When CaKAsS4 (#11) is calculated with r2SCAN+rVV10, the V/N is 25.4 Å³/atom.
We ran r2SCAN+rVV10 on Pb8O13P2 (#12) and found that its b-axis hole mass m_h,b is 1.5 mₑ and its hole effective mass at 2° from the a axis is 4.9 mₑ.
When GaAlLa2 (#38) (fixed La2AlSi cell) is calculated with LDA, the density of states within about 0.2 eV of the Fermi energy is 1.016 states/eV per atom and the average Fermi velocity is 2.455 10⁵ m/s.
We ran r2SCAN on BaTa4O6 (P4/mmm) and found that its interband imaginary permittivity ε″ at 3 eV is 6.0 and its interband imaginary permittivity ε″ at 5 eV is 3.7.
When Rb2AmO4 (I4/mmm) is calculated with r2SCAN, the electric field gradient V_zz at Rb is -1.17 ×10²¹ V/m², the EFG asymmetry parameter η at the Rb site is 0.09, the Rb NQCC (absolute value) is 3.76 MHz and the highest pure quadrupole resonance frequency of rubidium is 1.88 MHz.
We ran HSE06 on Y2S2Te (#71) and found that its theoretical E_g (direct) is 2.896 eV.
When Zn2CdSSe2 (#44) is calculated with r2SCAN, the ΔE_f is -0.84 eV per atom.
When InAu6Ba12 (#204) is calculated with r2SCAN (remark: metallic, and in good metals electrons carry most of the heat), the K/G is 2.10, the v_l is 2.05 km/s, the sound velocity v_T (shear mode) is 1.10 km/s, the average sound velocity is 1.23 km/s, the Debye temperature is 106 K and the κ_ph,min is 0.20 W/m·K.
When ScRbO2 (#194) (at 600 kelvin) is calculated with r2SCAN, the lattice thermal conductivity along the a axis is 4.7 W/m·K, the lattice thermal conductivity κ_l in the b direction is 4.7 W/m·K and the c-axis lattice thermal conductivity is 3.4 W/m·K.
When non-crystalline tantalum-silicon (77 at.% Ta and 23 at.% Si) is calculated with r2SCAN (remark: a learned potential made the glass), the harmonic specific heat at 100 K is 0.109 J g⁻¹ K⁻¹, the harmonic specific heat at 150 K is 0.133 J g⁻¹ K⁻¹, the harmonic specific heat at 200 K is 0.146 J g⁻¹ K⁻¹, the harmonic specific heat at 250 K is 0.154 J g⁻¹ K⁻¹, the harmonic specific heat at room temperature is 0.159 J g⁻¹ K⁻¹ and the harmonic specific heat at 400 K is 0.164 J g⁻¹ K⁻¹.
When hexagonal Sc3In (P63/mmc) is calculated with r2SCAN, the second-highest principal plasma energy divided by the highest is 0.90, the flat-surface solar absorptance is 47 %, the daylight transmittance at a film thickness of 200 nm is 0.00 %, the localised surface plasmon Q factor (−ε_1/ε_2) for 555 nm light is 0.13, the power reflection coefficient at 555 nm is 49 % and the polarization contrast in reflectance at 555 nm is 3 points.
We ran r2SCAN+rVV10 on Bi2GeSe4 (#160) (at 300 kelvin) and found that its third-order force as a percentage of the second-order force for classical thermal displacements is 20, its % of heat-carrying phonon scattering from 4ph processes is 7 and its tunnelling contribution as a percentage of thermal conductivity is 9.
When BaCd2F6 (P-31m) is calculated with r2SCAN, the CBM effective mass is 0.58 mₑ.
We ran r2SCAN on the (001) surface of MgFeF4 (C2/c) (3.6 Å film) and found that its ⟨d_NN⟩ is 1.945 angstrom, its separation of the film's two opposite outermost atomic planes is 2.470 angstrom and its shortest interatomic distance d_min is 1.916 angstrom.
When a Fm-3m TbAs (100)/Fm-3m LaN (100) stack is calculated with r2SCAN+rVV10, the shortest distance across the interface is 2.35 angstrom and the interface dipole potential is 1.35 eV.
We ran HSE06 on Ti2CSb (#194) and found that its frequency of the lowest Γ-point optical mode (negative values denote imaginary frequencies) is 82.88 1/cm.
We ran r2SCAN+rVV10 on a P31c Ge3N4 (10-10)/Fm-3m SrCl2 (110) stack and found that its interfacial work of separation is 0.86 J m⁻², its shortest distance across the interface is 2.20 angstrom and its interface dipole potential is 1.09 eV.
We ran HSE06 on BiCaKCl6 (#163) and found that its theoretical energy gap is 5.19 eV.
When RuMnCaSrO6 (#4) is calculated with r2SCAN+U, the Ca NQCC (absolute value) is 1.87 MHz, the highest pure quadrupole resonance frequency of calcium is 0.396 MHz, the electric field gradient V_zz at Mn is 3.32 ×10²¹ V/m², the EFG asymmetry parameter η at the Mn site is 0.06, the Mn NQCC (absolute value) is 26.5 MHz and the highest pure quadrupole resonance frequency of manganese is 7.95 MHz.
We ran LDA on LaLiGa (P63/mmc) and found that its ΔE_f is -0.36 eV per atom.
When MnVB3 (#63) is calculated with r2SCAN + SOC, the μ_orb of V (spins ∥ c) is -0.004 μB and the orbital magnetic moment of vanadium with spins along the a axis is -0.006 μB.
When Ag3PrSe3 (#162) is calculated with HSE06 (remark: 4f moments left out), the net magnetization is 0.00 Bohr magnetons per atom.
When Pb3CaI8 (#166) is calculated with r2SCAN+rVV10, the 6s orbital population per Pb atom (occupied states) is 2.0, the occupied Pb 6s band centre relative to the VBM is -6.87 eV, the 6p orbital population per Pb atom (occupied states) is 1.6, the 5p orbital population per I atom (occupied states) is 5.4 and the occupied I 5p band centre relative to the VBM is -1.58 eV.
When a Fd-3m C (100)/P6_3/mmc MoTe2 (0001) stack is calculated with r2SCAN+rVV10, the shortest distance across the interface is 2.35 angstrom.
When CoC8O4F4·4H2O (#2) is calculated with r2SCAN+U+rVV10, the modulus of rigidity is 15.6 GPa, the modulus of elasticity in tension is 39.8 GPa, the Poisson's ratio is 0.28, the crystallographic density D_x is 2.27 g/cm³, the incompressibility K is 22.8 GPa and the universal anisotropy is 3.8.
We ran r2SCAN on WSn2S2 (#187) and found that its current spin polarization (I_maj − I_min)/(I_maj + I_min) is 0.00 %, its min. plasma freq. over all directions is 1.37 eV, its largest principal value of the plasma frequency tensor is 8.13 eV, its resistivity–MFP product is 14.5 10⁻¹⁶ Ω m², its product of bulk resistivity and mean free path along the most favourable axis is 10.0 10⁻¹⁶ Ω m² and its ρ × λ (worst-case axis) is 163.5 10⁻¹⁶ Ω m².
We ran r2SCAN+rVV10 on glassy Hf-Al-Ta-O (cation ratio Hf:Al:Ta = 46:29:25) (remark: a learned potential made the glass) and found that its minimum thermal conductivity at room temperature (Cahill-Pohl model) is 0.96 W/m·K, its Cahill-Pohl minimum thermal conductivity at high temperature is 1.1 W/m·K, its P-wave velocity V_P is 4.89 km/s and its shear-wave velocity V_S is 2.64 km/s.
When PtRuHfMg (#216) is calculated with r2SCAN, the interband imaginary permittivity ε″ at 0.5 eV is 100, the interband imaginary permittivity ε″ at 0.75 eV is 68, the interband imaginary permittivity ε″ at 1 eV is 55, the interband imaginary permittivity ε″ at 1.25 eV is 40, the interband imaginary permittivity ε″ at 1.5 eV is 27 and the interband imaginary permittivity ε″ at 2 eV is 14.
When V_Al in zincblende AlAs (growth conditions giving the lowest defect formation energy) is calculated with r2SCAN with HSE06 band edges, the ΔE_f(q = +1) with the Fermi energy at the VBM is 2.75 eV, the ΔE_f(q = -1) with the Fermi energy at the VBM is 4.01 eV, the ΔE_f(q = -2) with the Fermi energy at the VBM is 5.10 eV and the ΔE_f(q = -3) with the Fermi energy at the VBM is 6.74 eV.
When MoV2SiO6 (#1) is calculated with HSE06, the theoretical energy gap is 1.75 eV.
When SrPt2Al4 (Pnma) is calculated with r2SCAN, the ΔE_f is -0.84 eV per atom.
We ran r2SCAN with HSE06 band edges on Ca_Sn in perovskite SnCaO3 (remark: further charges may be stable) and found that its (2−/−) level relative to the valence band maximum is 1.72 eV and its (2−/−) level's depth below the conduction band minimum is 2.46 eV.